Formula	Symmetry	Case	Theory	Remark	Result
SnPd8Mn2	C2/m	-	r2SCAN meta-GGA	-	energy above the convex hull 19 meV atom⁻¹; atomisation energy per atom 4.28 eV per atom; DOS(E_F) 0.34 per eV per atom; unenhanced Sommerfeld coefficient γ 8.8 mJ/(mol K²); crystallographic density D_x 10.65 g/cc; DFT+SOC formation energy -0.415 eV per atom
Mg32Si15C	Im-3m	element: C	r2SCAN, harmonic, at constant volume	-	harmonic heat capacity C_V at 298 K (r2SCAN) 1070 J/(mol K)
TiNiSi-type PtTiGe	-	(0 0 1) facet, 3.7 Å film	PBEsol+DMFT	-	Sommerfeld coefficient γ 10.677 mJ/(mol K²)
AlCo3	Pm-3m	+3% biaxial strain in the (001) plane, other dimensions held	PBEsol+DMFT	-	Sommerfeld coefficient γ 55.08 mJ/(mol K²)
Ce5Sb3	P63/mcm	-	r2SCAN+rVV10	-	energy above the convex hull 33 meV atom⁻¹; atomisation energy per atom 4.80 eV per atom; DOS(E_F) 0.58 per eV per atom; unenhanced Sommerfeld coefficient γ 10.88 mJ/(mol K²); crystallographic density D_x 7.14 g/cc; DFT+SOC formation energy -1.036 eV per atom
amorphous W4Ni	-	-	r2SCAN meta-GGA	a learned potential made the glass; some cells are partly ordered	Fermi-level density of states 0.74 per eV per atom; unrenormalized Sommerfeld coefficient γ 2.0 ×10⁻⁴ k_B/K per atom
CuNiSrSi	R3m	-	r2SCAN meta-GGA	-	energy above the convex hull 6 meV atom⁻¹; atomisation energy per atom 4.16 eV per atom; DOS(E_F) 0.41 per eV per atom; unenhanced Sommerfeld coefficient γ 3.88 mJ/(mol K²); crystallographic density D_x 5.23 g/cc
Ni10NbY	Pmmm	-	r2SCAN meta-GGA	-	energy above the convex hull 88 meV atom⁻¹; atomisation energy per atom 4.91 eV per atom; DOS(E_F) 0.78 per eV per atom; unenhanced Sommerfeld coefficient γ 22.1 mJ/(mol K²); crystallographic density D_x 8.43 g/cc
In6TiZr5	Immm	-	r2SCAN meta-GGA	-	energy above the convex hull 8 meV atom⁻¹; atomisation energy per atom 4.36 eV per atom; DOS(E_F) 0.58 per eV per atom; unenhanced Sommerfeld coefficient γ 16.3 mJ/(mol K²); crystallographic density D_x 7.67 g/cc
lanthanum nickel carbide (LaNiC2)	Amm2	-	PET-OMAD-S (machine-learned potential)	-	min. optical phonon freq. at Γ (imag. as negative) 154.5 cm^-1; mean coefficient of linear thermal expansion at T = 300 K 8.710 ×10⁻⁶ K⁻¹; Grüneisen coefficient at a temperature of 300 K 1.544; C_p(300 K) 77.36 J/(mol K); entropy at 298.15 K 86.64 J/(mol K)
Cu3Rh2Ni4	C2/m	-	r2SCAN meta-GGA	-	energy above the convex hull 60 meV atom⁻¹; atomisation energy per atom 4.52 eV per atom; DOS(E_F) 0.93 per eV per atom; unenhanced Sommerfeld coefficient γ 19.71 mJ/(mol K²); crystallographic density D_x 9.97 g/cc
Rh3Sr4P	Pmm2	-	PBEsol+DMFT	-	Sommerfeld coefficient γ 11.976 mJ/(mol K²)
tetragonal sodium thiophosphate (Na3PS4)	-	-	r2SCAN meta-GGA	-	S_vib at 50 K 28.8 J/(mol K); S_vib at 100 K 85.6 J/(mol K); S_vib at 200 K 180.8 J/(mol K); S_vib at 298 K 248.0 J/(mol K); S_vib at 600 K 378.4 J/(mol K); S_vib at 1000 K 478.4 J/(mol K)
RhMo	P4/mmm	-	DFT (PBEsol)	-	entropy at 298.15 K 62.44 J/(mol K)
Ag4TeSe	Amm2	-	r2SCAN meta-GGA	-	energy above the convex hull 30 meV atom⁻¹; atomisation energy per atom 2.80 eV per atom; DOS(E_F) 0.012 per eV per atom; unenhanced Sommerfeld coefficient γ 0.18 mJ/(mol K²); crystallographic density D_x 7.75 g/cc; DFT+SOC formation energy -0.083 eV per atom
TiVS2	P-31m	-	PBEsol+DMFT	-	Sommerfeld coefficient γ 10.004 mJ/(mol K²)